First-principles data

## Pd$_3$Tl$_2$Bi (P6/mmm)
r2SCAN meta-GGA results
net spin moment: 0.0 μB/atom

## Rb$_2$PdO$_2$ (Immm)
r2SCAN meta-GGA results
volumetric mass density: 5.74 g/cm3
signed distance to the hull of all other phases (positive above): -51 meV per atom
atomisation energy per atom: 3.37 eV/atom

## BaSiO3 (Cmc21)
r2SCAN meta-GGA results
net spin moment: 0.0 μB/atom

## In$_2$Al$_2$S$_3$Se (Pm), (010) plane strained biaxially by -1.5%
HSE06@PBE results
calculated lowest direct band-gap energy E$_{dir}$: 2.401 eV

## Gd$_2$MoO$_6$ (Ccce)
r2SCAN meta-GGA results
volumetric mass density: 7.00 g/cm3
atomisation energy per atom: 6.55 eV/atom

## Al$_2$AsSb (P-4m2), (001) biaxial strain, ε$_∥$ = +2%, ε$_⊥$ = 0
GGA-PBEsol results
mean nearest-neighbour distance: 2.567 angstrom
d$_{min}$(Al–first shell): 2.536 angstrom
distance from Al to its farthest first-shell neighbor: 2.660 angstrom

## GeSi$_2$N$_4$ (Pm), (001) plane strained biaxially by +0.8%
GGA-PBE results
CBM effective mass: 0.40 m0

## HfWMo2N4 (No. 10), P = 6 GPa
SCAN results
DOS near E$_F$ (about ±0.2 eV): 0.424 states/eV per atom